First-principles data

Within r2SCAN+rVV10, Mo₂S₄Se₂Si (space group P-3m1, trigonal) (temperature: 300) is found to have a lattice thermal conductivity along the most conductive direction at 300 K (dispersion-corrected r2SCAN) of 55.7 W m-1 K-1, an isotopically pure average lattice thermal conductivity at 300 K (r2SCAN, BTE) of 41.39 W m-1 K-1, a four-phonon (4ph) share of scattering among the phonons responsible for heat transport at 300 K from the Peierls–Boltzmann equation in r2SCAN of 2.2 %, a mean free path above which phonons carry half of the heat at 300 K (Boltzmann transport, r²SCAN) of 116.6 nm, a κ_L along a at 300 K (BTE, r2SCAN) of 55.73 W m-1 K-1 and a κ_L along b at 300 K (r2SCAN, phonon BTE) of 55.73 W m-1 K-1.